First-principles data

We ran DFT (r2SCAN) on MnMoFe2As4 (Pm) and found that its unit-cell volume is 124.2 Å³, its number of formula units Z is 1 and its volume per atom is 15.53 Å³.
We ran DFT (r2SCAN) on monoclinic SrMgAu2Ga2 (C2/m, no. 12) and found that its unit-cell volume (12 atoms) is 256.7 Å³.
We ran DFT-PBEsol on monoclinic Sc4FeSeS2 (P2/m, no. 10) and found that its unit-cell volume (Z = 1) is 144.0 Å³.
We ran WC on rhombohedral GaAlO3 (R3c, no. 161) and found that its unit-cell volume (hexagonal axes, Z = 6) is 278.1 Å³ and its volume per atom is 9.268 Å³.
We ran MACE-MPA-0+D3(BJ) (machine-learned potential) on monoclinic Ca2HgO2Cl2 (C2/m, no. 12) and found that its unit-cell volume (14 atoms) is 277.1 Å³.
When Cd3HgTe4 (Pmm2) is calculated with hybrid DFT (HSE06), the unit-cell volume is 282.7 Å³ and the number of formula units Z is 1.
We ran r2SCAN+rVV10 on rhombohedral Ba8Rh3Pd (R-3m, no. 166) and found that its unit-cell volume (hexagonal axes, Z = 3) is 1495 Å³.
When Sr5In2P6 (Pbam) is calculated with r2SCAN+rVV10, the unit-cell volume (26 atoms) is 682.5 Å³.
We ran MACE-MPA-0 (machine-learned potential) on hexagonal NbMoN2 (P-6m2, no. 187) and found that its unit-cell volume (4 atoms) is 41.79 Å³ and its volume per atom is 10.45 Å³.
We ran DFT (r2SCAN) on orthorhombic Fr2TlIn3Cl6 (Amm2, no. 38) (remark: doubtful: the cells may differ in a second way, such as a distortion that only some of them made, so their differences needn't come from the stated change) and found that its unit-cell volume is 901.2 Å³, its number of formula units Z is 2 and its volume per atom is 37.55 Å³.
We ran DFT-PBE on orthorhombic Hg2ZnTeS2 (Imm2, no. 44) and found that its unit-cell volume (Z = 2) is 330.0 Å³.
When rhombohedral Al6BSb7 (R3m, no. 160) is calculated with PET-OMat-S (machine-learned potential), the unit-cell volume (hexagonal axes) is 1201 Å³ and the number of formula units Z is 3.
We ran DFT (r2SCAN) on tetragonal KS8 (I-4m2, no. 119) and found that its unit-cell volume is 531.6 Å³, its number of atoms in the cell is 18 and its volume per atom is 29.54 Å³.
We ran PET-OMat-S (machine-learned potential) on monoclinic La6PtSe5 (C2/m, no. 12) and found that its unit-cell volume (Z = 2) is 686.1 Å³ and its volume per atom is 28.59 Å³.
We ran r2SCAN+rVV10 on Bi2SiS5 (P-1) and found that its unit-cell volume (32 atoms) is 846.1 Å³ and its volume per atom is 26.44 Å³.
When cubic Ti3Sn (Pm-3m, no. 221) is calculated with DFT (r2SCAN), the unit-cell volume is 71.82 Å³ and the number of formula units Z is 1.
When tetragonal Cu5Zn2Ge (I4/mmm, no. 139) is calculated with DFT (r2SCAN), the unit-cell volume is 198.4 Å³, the number of atoms in the cell is 16 and the volume per atom is 12.40 Å³.
We ran DFT (r2SCAN) on monoclinic Pt2Co4NiIr3Al10 (Cm, no. 8) (remark: doubtful) and found that its unit-cell volume is 514.1 Å³, its number of formula units Z is 2 and its volume per atom is 12.85 Å³.
When In2AlGaS4 (P1) is calculated with hybrid DFT (HSE06), the unit-cell volume is 211.0 Å³, the number of formula units Z is 1 and the volume per atom is 26.38 Å³.
When hexagonal HfTe2 (P63mc, no. 186) is calculated with r2SCAN+D4, the unit-cell volume is 192.0 Å³ and the number of formula units Z is 2.
When trigonal K5Ag2Se2Cl3 (P-3m1, no. 164) is calculated with rev-vdW-DF2, the unit-cell volume (Z = 1) is 349.2 Å³ and the volume per atom is 29.10 Å³.
When tetragonal Ba2CuGe2O7 (P-421m, no. 113) is calculated with MACE-MPA-0 (machine-learned potential), the unit-cell volume (Z = 2) is 407.8 Å³.
When monoclinic Hg2Zn2Se3Te (C2, no. 5) is calculated with PBE0, the unit-cell volume (16 atoms) is 437.6 Å³.
When cubic Ac2CoAlO6 (Fm-3m, no. 225) is calculated with r2SCAN+U, the unit-cell volume (Z = 4) is 460.4 Å³.